compound  space group  method  result
zinc-blende SiGe  -  PBE  conventional cell volume 175.3 Å³; number of formula units Z 4
Hf2Ta6SiGe3  C2, #5  SevenNet-0 (machine-learned potential)  cell volume V (24 atoms) 419.0 Å³; volume per atom 17.46 Å³
AgTaXe2I6  Fm-3m  HSE06  conventional cell volume 1653 Å³; number of atoms in the cell 40
ZnInGaS3Te  P1, #1  PET-OMAD-S+D3(BJ) (machine-learned potential)  cell volume V (7 atoms) 163.9 Å³
Pt6CdAg3  Pm, #6  PET-OMAD-S (machine-learned potential)  cell volume (10 atoms) 156.6 Å³
Ta2MoFe6  P63mc, #186  r²SCAN  conventional cell volume (36 atoms) 480.2 Å³
ZnHg3Te4  Amm2  AM05  unit-cell volume 562.9 Å³; number of atoms in the cell 16
Ag2MgGeS4  Pmn21, #31  r²SCAN  volume of the conventional unit cell (16 atoms) 357.8 Å³